{"formula": "SrCa2P2", "sg": "P-3m1", "case": "interstitial Sr, in the growth that favours it most", "xc": "r²SCAN+rVV10 with HSE06 band edges", "remark": "further charges may be stable", "formation energy with Fermi level in mid gap [eV]": 0.26}
{"formula": "RbNbOBr4", "sg": "C2", "xc": "r²SCAN+rVV10", "volume [Å³/atom]": 28.1}
{"formula": "Cd1 Cu1 F6 Rh1", "sg": "P42nm", "xc": "r2SCAN meta-GGA", "electron density of states mass [m_e]": 2.7, "effective density of conduction states at 300 K [per cm³]": 1.1e+20, "distance to the next conduction band [eV]": 0.00, "hole mass [m_e]": 26, "hole density of states mass [m_e]": 34, "effective density of valence states at 300 K [per cm³]": 4.9e+21}
{"formula": "Cs1 I6 Sb1 V1", "sg": "P312", "xc": "r²SCAN+U+rVV10", "volume [Å³/atom]": 46.9}
{"formula": "C3 Cr1 W1 Y2", "sg": "Cm", "xc": "r2SCAN meta-GGA", "elastic constant (C46) [GPa]": 16.8}
{"formula": "LaAg2GeSi", "sg": "I4mm", "case": "+1.2% biaxial strain in the (001) plane", "xc": "rev-vdW-DF2", "density of states within about 0.2 eV of the Fermi level [states/eV per atom]": 0.273}
{"formula": "Cr1 Ga1", "sg": "Cmcm", "xc": "DFT (PBEsol)", "density [g/cm³]": 7.871, "mean distance to the nearest neighbour [Å]": 2.436, "lattice constant a [Å]": 2.575, "lattice constant b [Å]": 9.730, "lattice constant c [Å]": 4.099, "mean distance from the Ga site to its 2 nearest neighbours [Å]": 2.475}
{"formula": "Na5 S5 U1", "sg": "C2/m", "xc": "r2SCAN meta-GGA", "formation energy [eV/atom]": -1.50}
{"formula": "KFeH4P4O14", "sg": "P-1", "xc": "r²SCAN+U+rVV10", "energy above hull [meV/atom]": 0.0, "density [g/cm³]": 2.76}
{"formula": "Bi1 Hg1 K1 Sr1", "sg": "F-43m", "xc": "PET-MAD-S 1.6 (machine-learned potential)", "volume [Å³/atom]": 35.0}
{"formula": "RuSbTe", "sg": "P21/c", "case": "on the lattice of RuAsTe", "xc": "DD-RSH-CAM+SOC", "calculated band gap [eV]": 1.42, "measured": "unstrained RuSbTe (P21/c): band gap 0.5 eV (thermal gap, from data above 500 K, resistivity vs temperature)"}
{"formula": "Mn1 Ru1 Ta1 Ti1", "sg": "P4mm", "xc": "r2SCAN meta-GGA", "formation energy [eV/atom]": -0.44}
{"formula": "Eu3BiHf4O14", "sg": "R-3m", "case": "151Eu Mössbauer spectrum", "xc": "r2SCAN meta-GGA", "isomer shift against EuF3 (Eu) [mm/s]": 0.0}
{"formula": "WO2Cl2", "sg": "Pmc21", "case": "S on Cl's site", "xc": "r²SCAN+rVV10 with HSE06 band edges", "remark": "further charges may be stable", "transition level above valence band (+3/+1) [eV]": 1.55, "transition level below conduction band (+3/+1) [eV]": 1.65, "transition level above valence band (+1/-1) [eV]": 2.04, "transition level below conduction band (+1/-1) [eV]": 1.15}
{"formula": "Ag1 Ca2 N1(001)", "sg": "Cmcm", "case": "4.9 Å film", "xc": "SG4", "calculated band gap [eV]": 0.00}
{"formula": "Ga3 Mn1 Ni4", "sg": "R-3m", "xc": "DFT (PBEsol)", "elastic constant C13 [GPa]": 108.3, "elastic constant C33 [GPa]": 308.0, "elastic constant C44 [GPa]": 46.09, "largest spin moment on one atom [μB]": 3.333, "Poisson's ratio (Hill average)": 0.374, "longitudinal speed of sound in a polycrystal [km/s]": 5.233}
{"formula": "Au2 La2 Sc1", "sg": "P4/mbm", "xc": "r2SCAN meta-GGA", "elastic constant (C11) [GPa]": 76.6, "elastic constant (C12) [GPa]": 66.2, "elastic constant (C13) [GPa]": 59.0, "elastic constant (C33) [GPa]": 95.1, "elastic constant (C44) [GPa]": 23.0, "elastic constant (C66) [GPa]": 20.7}
{"formula": "ScAsS", "sg": "P4/nmm", "xc": "DFT (PBEsol)", "remark": "without LO-TO splitting", "highest zone-center phonon frequency [cm-1]": 284}
{"formula": "C2 Cr3 Ge1", "sg": "P63/mmc", "xc": "r2SCAN meta-GGA", "interband ε2 (3 eV)": 14, "interband ε2 (5 eV)": 11}
{"formula": "Cu2 Hg1 Se2 Si1 Te2", "sg": "C2", "xc": "HSE06+SOC", "undoped Seebeck coefficient with scattering by density of states (600 K) [μV/K]": -604, "undoped Seebeck coefficient with scattering by density of states (900 K) [μV/K]": -408}
{"formula": "S1 Sc4 Se3", "sg": "Cmmm", "xc": "r²SCAN with the coupling to phonons", "Sommerfeld coefficient γ in r2SCAN, with any correction for spin-orbit coupling [mJ/(mol K²)]": 14.69}
{"formula": "Ba1 I3 K1", "sg": "Cmcm", "xc": "r²SCAN+rVV10", "mean electron effective mass [m_e]": 0.76}
{"formula": "Cu1 F5 Ga1", "sg": "Immm", "xc": "r2SCAN meta-GGA", "hole mass (along a) [m_e]": 2.9}
{"formula": "La1 N3 O3 Sr1 Ta2", "sg": "P1", "xc": "r²SCAN+SOC", "valence spin splitting [meV]": 7, "conduction spin splitting [meV]": 18, "conduction spin splitting coefficient α [eV Å]": 0.23}